Simulation summary

rMS-RPBEl gives InSn [P4/mmm] (at 1 GPa) an electronic DOS in a window of about ±0.2 eV centered on the Fermi energy of 0.495 states/eV per atom and a ⟨vF⟩ of 12.02 10⁵ m/s.
optPBE-vdW predicts that Na₃HgF₆ [R3] (at 12 GPa) (remark: doubtful: the average over energy may be far from the value at the Fermi level itself, and can even change the other way) has an electronic DOS in a window of about ±0.2 eV centered on the Fermi energy of 0.952 states/eV per atom.
r2SCAN-L gives Nb₂Tl [I4/mmm] an electronic DOS in a window of about ±0.2 eV centered on the Fermi energy of 0.781 states/eV per atom and a ⟨vF⟩ of 3.558 10⁵ m/s.
DFT-PBEsol predicts that La₂Pd₂PAsO₂ [P4mm] has an electronic DOS in a window of about ±0.2 eV centered on the Fermi energy of 0.389 states/eV per atom, a polycrystalline shear modulus in the Voigt-Reuss-Hill approximation of 43.79 GPa, a Young's modulus (Voigt–Reuss–Hill average) of 114.1 GPa, an elastic stiffness constant C11 of 187.6 GPa, an elastic stiffness constant C12 of 60.16 GPa and an elastic stiffness constant C13 of 72.41 GPa.
r2SCAN+D3(BJ) gives Zr6MoW3 [Amm2] an electronic DOS in a window of about ±0.2 eV centered on the Fermi energy of 1.379 states/eV per atom.
DFT-r2SCAN predicts that Hf₃TiIn [Imm2] (+3% uniaxial strain along [100]) has an electronic DOS in a window of about ±0.2 eV centered on the Fermi energy of 0.898 states/eV per atom, an E(ε) − E(0) of 3.412 meV atom⁻¹ and an applied uniaxial stress (σ > 0 for tension) of 1.839 GPa.
vdW-DF3-opt2 gives NiTe₂ (nickel ditelluride) [P6₃/mmc] an electronic DOS in a window of about ±0.2 eV centered on the Fermi energy of 0.554 states/eV per atom.
DFT-PBEsol predicts that TaNi2 [Cmmm] has an electronic DOS in a window of about ±0.2 eV centered on the Fermi energy of 1.187 states/eV per atom.
HLE17 gives TiNbNi2Zn2 [P-3m1] (+1.5% biaxial strain in the (0001) plane, other dimensions held) an electronic DOS in a window of about ±0.2 eV centered on the Fermi energy of 0.681 states/eV per atom.
SOGGA predicts that PtPb₂ [Fm3̄m] has an electronic DOS in a window of about ±0.2 eV centered on the Fermi energy of 0.484 states/eV per atom, a ⟨vF⟩ of 8.776 10⁵ m/s, a polycrystalline shear modulus in the Voigt-Reuss-Hill approximation of 17.05 GPa, a Young's modulus (Voigt–Reuss–Hill average) of 48.04 GPa, an elastic stiffness constant C11 of 128.2 GPa and an elastic stiffness constant C12 of 67.74 GPa.
WC gives ordered Hf₀.₅Ti₀.₅Zr₂Si₂ [P4/m] (+2% biaxial strain in the (001) plane) an electronic DOS in a window of about ±0.2 eV centered on the Fermi energy of 0.898 states/eV per atom.
AM05 gives La3Ga2 [I4/mmm] (on the lattice of La3Cd2) an electronic DOS in a window of about ±0.2 eV centered on the Fermi energy of 1.304 states/eV per atom.
r2SCAN+SOC gives BaMgZn₂ [R3m] (+2% uniaxial strain along [0001], other dimensions held) an electronic DOS in a window of about ±0.2 eV centered on the Fermi energy of 0.704 states/eV per atom, a ⟨vF⟩ of 4.205 10⁵ m/s, an E(ε) − E(0) of 1.753 meV atom⁻¹ and an applied uniaxial stress (σ > 0 for tension) of 0.953 GPa.
DFT-r2SCAN gives Ta₄NbGe₃(100) [I4/mcm] (10.1 Å film) an electronic DOS in a window of about ±0.2 eV centered on the Fermi energy of 0.720 states/eV per atom.
DFT-r2SCAN predicts that SrCo₃Ga₂ [P6/mmm] has an electronic DOS in a window of about ±0.2 eV centered on the Fermi energy of 0.561 states/eV per atom, a spin polarization near the Fermi level of -40.13 % and a largest local spin magnetic moment μ_spin of 1.473 Bohr magnetons.
r2SCAN-L predicts that Mg₄CuGa [I422] (+0.8% biaxial strain in the (110) plane) has an electronic DOS in a window of about ±0.2 eV centered on the Fermi energy of 0.359 states/eV per atom.
vdW-DF-cx gives TiCoCu [I4mm] an electronic DOS in a window of about ±0.2 eV centered on the Fermi energy of 0.806 states/eV per atom, a ⟨vF⟩ of 2.007 10⁵ m/s, a spin polarization near the Fermi level of -7.07 % and a largest local spin magnetic moment μ_spin of 0.339 Bohr magnetons.
HSE03 predicts that PdCu₅ [P6̄2m] has an electronic DOS in a window of about ±0.2 eV centered on the Fermi energy of 0.265 states/eV per atom.
BEEF-vdW gives Sr2CdSn3 [Cm] an electronic DOS in a window of about ±0.2 eV centered on the Fermi energy of 0.374 states/eV per atom.
DFT-HSE06 predicts that LiAgCu [P3m1] has an electronic DOS in a window of about ±0.2 eV centered on the Fermi energy of 0.242 states/eV per atom and a ⟨vF⟩ of 12.38 10⁵ m/s.
vdW-DF2 gives a (100)-oriented film of CaAuZn₃ (about 8 Å thick) (remark: doubtful) an electronic DOS in a window of about ±0.2 eV centered on the Fermi energy of 0.522 states/eV per atom.
optB86b-vdW predicts that ordered InP₀.₂₅Sb₀.₇₅ [R3m] (-1.5% biaxial strain in the (0001) plane) has an electronic DOS in a window of about ±0.2 eV centered on the Fermi energy of 0.051 states/eV per atom.
revTPSS predicts that rock-salt hafnium carbide (+1% uniaxial strain along [110]) has an electronic DOS in a window of about ±0.2 eV centered on the Fermi energy of 0.142 states/eV per atom, an E(ε) − E(0) of 1.638 meV atom⁻¹ and an applied uniaxial stress (σ > 0 for tension) of 4.337 GPa.
DFT-r2SCAN predicts that Ag₄CuIn₃ [P3m1] has an electronic DOS in a window of about ±0.2 eV centered on the Fermi energy of 0.308 states/eV per atom.
DFT (LDA) predicts that Sc3CoGa3Ge2 [P-62m] has an electronic DOS in a window of about ±0.2 eV centered on the Fermi energy of 0.318 states/eV per atom.
DFT-r2SCAN gives a (001)-oriented film of AuIn (about 13 Å thick, with Ag for the outermost In) an electronic DOS in a window of about ±0.2 eV centered on the Fermi energy of 0.330 states/eV per atom.
DFT-r2SCAN gives WP₂ (tungsten diphosphide) [C2/m] an electronic DOS in a window of about ±0.2 eV centered on the Fermi energy of 0.269 states/eV per atom.
DFT-HSE06 gives WCo₃Al₂ [P4/mmm] an electronic DOS in a window of about ±0.2 eV centered on the Fermi energy of 0.159 states/eV per atom, a polycrystalline shear modulus in the Voigt-Reuss-Hill approximation of 172.1 GPa, a Young's modulus (Voigt–Reuss–Hill average) of 418.0 GPa, an elastic stiffness constant C11 of 499.9 GPa, an elastic stiffness constant C12 of 109.1 GPa and an elastic stiffness constant C13 of 139.4 GPa.
DFT-PBEsol predicts that PtAuO2 [P2/m] (-1% uniaxial strain along [001]) has an electronic DOS in a window of about ±0.2 eV centered on the Fermi energy of 0.399 states/eV per atom, an E(ε) − E(0) of 0.695 meV atom⁻¹ and an applied uniaxial stress (σ > 0 for tension) of -1.348 GPa.
TPSS predicts that IrNi₄Ag [P3m1] has an electronic DOS in a window of about ±0.2 eV centered on the Fermi energy of 1.489 states/eV per atom, a spin polarization near the Fermi level of -60.83 % and a largest local spin magnetic moment μ_spin of 0.731 Bohr magnetons.
AM05 predicts that MgCuZn2Se4 [I-42m] (+1% uniaxial strain along [100]) (remark: doubtful: the average over energy may be far from the value at the Fermi level itself, and can even change the other way) has an electronic DOS in a window of about ±0.2 eV centered on the Fermi energy of 0.647 states/eV per atom.
DFT-r2SCAN gives TiWNiCu [Pm] an electronic DOS in a window of about ±0.2 eV centered on the Fermi energy of 0.618 states/eV per atom.